DFT results

formula	symmetry	system	functional	remark	result
Ni<sub>2</sub>PTe<sub>2</sub> homobilayer	-	-	r2SCAN+rVV10	this method failed a lab check: work of separation	work of separation 0.365 J/m²
Ca2TiO4	Pnma	F on O's site, site 8d at 0.16 0.54 0.28, in the growth that favours it most	r2SCAN with HSE06 band edges	-	formation energy with Fermi level at valence band top (charge +1) -3.18 eV; formation energy with Fermi level at valence band top (charge 0) 1.33 eV; formation energy with Fermi level at valence band top (charge -1) 6.64 eV
GaVO<sub>4</sub> (gallium vanadate)	C2/m, monoclinic	-	r2SCAN meta-GGA	-	density 4.52 g/cm³; energy above competing phases 24 meV/atom; cohesive energy 5.45 eV/atom
Nb<sub>2</sub>PtSn	P4/mmm, tetragonal	-	r2SCAN meta-GGA	-	shear modulus 43.6 GPa; Young's modulus 121 GPa; Poisson ratio 0.39; density 11.7 g/cm³; hydrostatic bulk modulus 191 GPa; universal anisotropy index 12
half-Heusler yttrium platinum antimonide	-	-	r2SCAN meta-GGA	-	cohesive energy 5.46 eV per atom
BiSF	Pnma, orthorhombic	free-standing 2D crystal, 2 layers	rVV10	-	cleavage energy 0.81 J/m²
SrCo<sub>2</sub>Al<sub>9</sub>	P6/mmm, hexagonal	Zn<sub>Co</sub>, 1 in 4	optB88-vdW	doubtful: it includes the strain energy of another functional's geometry	substitution energy 3.00 eV
Zn<sub>2</sub>Ge	Fm-3m, cubic	-	HSE06 hybrid DFT	-	bulk modulus 68 GPa
CaMgAsCl	R-3m, rhombohedral	-	PBEsol+D3(BJ)	doubtful: it relaxed to a cell whose proportions differ from the given one's by over 8%	lowest optical phonon at the zone centre (negative if imaginary) 85.08 cm⁻¹
WSeS (tungsten sulfoselenide)	P-6m2, hexagonal	-	r2SCAN and r2SCAN+rVV10	-	largest Pockels coefficient 0.24 pm/V; largest n3r 12.5 pm/V; largest n3r over the permittivity along the field 0.90 pm/V
NiTiSnSe3	P21/m	-	r2SCAN+rVV10	-	theoretical layer band gap 0.00 eV
Hf3RhB4	Pmmm	-	r2SCAN meta-GGA	-	density 12.08 g/cm³; energy above competing phases 42 meV/atom; cohesive energy 7.16 eV/atom; states at Fermi level 0.30 per eV per atom
NiScGaO4	Imma	at 300 K	r2SCAN+U	-	lattice thermal conductivity within one 100 nm grain (a) 11 W/(m K); lattice thermal conductivity within one 100 nm grain (b) 14 W/(m K); lattice thermal conductivity within one 100 nm grain (c) 10 W/(m K)
weberite-type Na<sub>2</sub>Te<sub>2</sub>O<sub>7</sub>	-	holes	HSE06+SOC	-	highest power factor over relaxation time (300 K) 12 ×10¹⁰ W/(m K² s); highest power factor over relaxation time (600 K) 14 ×10¹⁰ W/(m K² s); highest power factor over relaxation time (900 K) 14 ×10¹⁰ W/(m K² s)
CsRbNpCl<sub>6</sub>	P-31c, trigonal	-	r2SCAN+rVV10	-	electron density of states mass 21 m_e; effective density of conduction states at 300 K 2.4e+21 per cm³; distance to the next conduction band of its spin 0.00 eV; distance to the conduction bottom of the other spin 0.48 eV; hole mass 35 m_e; hole density of states mass 17 m_e
BaCoRuO<sub>5</sub>	P-1, triclinic	-	r2SCAN+U	-	magnetic moment 0.12 μB per atom
Zr<sub>3</sub>Pd<sub>4</sub>Bi<sub>4</sub>	I-42m, tetragonal	-	r2SCAN meta-GGA	without LO-TO splitting	highest zone-center phonon 194 cm⁻¹
FeHf<sub>8</sub>Te<sub>6</sub>	Pmmn, orthorhombic	-	r2SCAN meta-GGA	-	sizes of spin moments (with spin-orbit coupling, Fe) 1.53 μB
Rb<sub>3</sub>Al<sub>2</sub>(PO<sub>4</sub>)<sub>3</sub>	Cmc2<sub>1</sub>, orthorhombic	-	r2SCAN meta-GGA	-	shear modulus 21.3 GPa; Young's modulus 53.3 GPa; Poisson ratio 0.25; density 3.02 g/cm³; hydrostatic bulk modulus 30.9 GPa; universal anisotropy index 1.3
InGa<sub>4</sub>S<sub>7</sub>	Pmn2<sub>1</sub>, orthorhombic	-	r2SCAN+rVV10	-	electron density of states mass 2.2 m_e; effective density of conduction states at 300 K 8.4e+19 per cm³; distance to the next conduction band of its spin 0.00 eV; hole mass 11 m_e; hole density of states mass 11 m_e; effective density of valence states at 300 K 8.8e+20 per cm³
Pt<sub>2</sub>RhAl	P4/mmm, tetragonal	-	MACE-MPA-0 (machine-learned potential)	-	lowest optical phonon at the zone centre (negative if imaginary) 88.82 cm⁻¹
LaTaON2	P21/c	-	r2SCAN meta-GGA	-	electron mass (at 5° from the normal to the ab plane) 0.48 m_e; electron mass (at 5° from a) 0.88 m_e; electron mass (along b) 1.4 m_e
SrLaCd2Si2	Pmma	-	DFT (PBEsol)	-	density of states within about 0.4 eV of the Fermi level 0.533 states/eV per atom
Be<sub>2</sub>ZnHgS<sub>4</sub>	P-42m, tetragonal	-	HSE06 hybrid DFT	-	lowest optical phonon at the zone centre (negative if imaginary) 68.80 cm⁻¹